Calculated properties

crystal & symmetry & method & remark & result \\
\hline
hexagonal TiIrSi & No. 189 & r²SCAN & - & unit-cell volume 129.9 Å³; number of atoms in the cell 9 \\
Hf3ZrMn2GaSb2 & Amm2 & r²SCAN & not the ground state & unit-cell volume (18 atoms) 377.6 Å³; volume per atom 20.98 Å³ \\
orthorhombic MoSi$_{2}$O$_{7}$ & No. 66 & r2SCAN+U & - & unit-cell volume (160 atoms) 2582 Å³ \\
Cs2HfS3 & C2/m & GGA-PBE & - & unit-cell volume 939.8 Å³; number of atoms in the cell 24; volume per atom 39.16 Å³ \\